MnPdTe4 (C2/m) | r2SCAN+rVV10 | interlayer d-spacing of the bulk 5.47 Å | shortest interatomic distance between layers 3.46 Å